Simulation summary

We ran DFT-r2SCAN on W2OsN (space group P63/mmc) and found that its formation enthalpy is -0.25 eV per atom. We ran r2SCAN+rVV10 on NdTbCl3 (space group C2/m) and found that its hole effective mass along the b axis is 1.4 m_0, its hole effective mass along a is 1.5 m_0 and its out-of-plane hole effective mass (⊥ ab) is 32 m_0. We ran HSE06+SOC on electrons in Ba2MgGa2P4 (space group C2/m) and found that its absolute Seebeck coefficient S(T = 900 K) at doping level N = 1e+18 cm⁻³ is -365 μV/K, its absolute Seebeck coefficient S(T = 900 K) at doping level N = 1e+19 cm⁻³ is -452 μV/K, its absolute Seebeck coefficient S(T = 900 K) at doping level N = 1e+20 cm⁻³ is -262 μV/K and its absolute Seebeck coefficient S(T = 900 K) at doping level N = 1e+21 cm⁻³ is -69 μV/K. We ran DFT-HSE06 on Cs2KIF8 (space group I-4m2) and found that its calculated electronic band gap is 5.55 eV. When Sr2GeTe2S2 (space group P21/m) is calculated with HSE06+SOC, the Seebeck coefficient S of the undoped material at 600 K is -238 μV/K and the Seebeck coefficient S of the undoped material at 900 K is -213 μV/K. We ran DFT-PBEsol on orthorhombic Cu2SiS2Te (space group No. 44) (remark: doubtful) and found that its direction-averaged optical dielectric constant is 10.63 and its directionally averaged long-wavelength refractive index is 3.260. We ran DFT-r2SCAN on orthorhombic Fe2NiIr (space group No. 65) and found that its real dielectric function ε_1(633 nm) is 0.00 and its optical dielectric constant (imaginary part, 633 nm) is 39. When trigonal MgPtSbO6 (space group No. 163) is calculated with DFT-r2SCAN, the electronic density of states at the Fermi level N(E_F) is 0.31 per eV per atom. We ran r2SCAN+U on monoclinic Ca2CoWO6 (space group No. 14) (600 K) and found that its percentage ratio of third-order to harmonic forces under classical thermal sampling is 22, its Γ_4ph as a percentage of Γ_total for heat-carrying phonons is 12 and its coherence contribution to lattice thermal conductivity in percent is 28. When monoclinic MgMoSe4 (space group No. 13) is calculated with SCAN, the density of states within about 0.4 eV of the Fermi energy is 0.364 states/eV per atom. When orthorhombic Cs4Pu3O10 (space group No. 38) is calculated with DFT-r2SCAN, the net spin magnetisation including spin-orbit coupling is 7.64 μB per formula unit. When Hg0.1875Cd0.8125S0.75Te0.25/In0.0625Al0.1875Ga0.75Sb on GaSb(110) is calculated with HSE06+SOC, the valence band offset of Hg0.1875Cd0.8125S0.75Te0.25 with respect to In0.0625Al0.1875Ga0.75Sb is -1.286 eV, the calculated energy gap of Hg0.1875Cd0.8125S0.75Te0.25 is 1.065 eV and the calculated energy gap of In0.0625Al0.1875Ga0.75Sb is 0.765 eV.